We ran r2SCAN meta-GGA on LaPdAl4 (space group Pmma) and found that its imaginary part of the interband dielectric function at 0.5 eV is 47, its imaginary part of the interband dielectric function at 0.75 eV is 32, its imaginary part of the interband dielectric function at 1 eV is 36, its imaginary part of the interband dielectric function at 1.25 eV is 35, its imaginary part of the interband dielectric function at 1.5 eV is 33 and its imaginary part of the interband dielectric function at 2 eV is 29.

When Ag3AsSe4 (space group P-43m, No. 215) is calculated with HSE06 hybrid DFT, the theoretical band-gap energy is 0.00 eV.

When Al4S4IClBr2 (space group P1, No. 1) is calculated with r²SCAN+D3(BJ), the ΔE_f is -1.36 eV/atom.

We ran DFT (PBEsol) on Au2In2SnBi (space group Cm) and found that its DOS near E_F (about ±0.4 eV) is 0.424 states/eV per atom and its enthalpy of mixing ΔH_mix from the R-3m end members AuInBi and AuInSn is 3.328 meV per atom.

When the (010) surface of coesite (SiO2) is calculated with r2SCAN meta-GGA, the surface energy is 1.72 J/m^2. In experiments on SiO2 (phase not stated), the mean surface energy is 0.3 J/m².

We ran r2SCAN meta-GGA on Rh3H8 (space group Pm-3m) and found that its orbital-resolved DOS at E_F for Rh 4d (eV⁻¹ per Rh atom) is 0.78 and its orbital-resolved DOS at E_F for H 1s (eV⁻¹ per H atom) is 0.081.

We ran r²SCAN+U on Ba2Cu3O5 (space group Cmmm, No. 65) and found that its theoretical band-gap energy is 1.09 eV.

When IrSiS (space group P2_1, No. 4) is calculated with r2SCAN meta-GGA, the 44 component of the elastic stiffness tensor in Voigt notation is 94.9 GPa, the 55 component of the elastic stiffness tensor in Voigt notation is 101 GPa, the 66 component of the elastic stiffness tensor in Voigt notation is 108 GPa, the 15 component of the elastic stiffness tensor in Voigt notation is 21.2 GPa, the 25 component of the elastic stiffness tensor in Voigt notation is -19.6 GPa and the 35 component of the elastic stiffness tensor in Voigt notation is -24.3 GPa.